First-principles data

Ga1 Mn1 Rh2 (#225) / PBEsol / elastic Debye temperature 434.9 K
Sn (P63/mmc) / PBEsol / elastic Debye temperature 202.0 K; vs observed: Sn (I41/amd): Debye temperature = 196 K (calorimetric)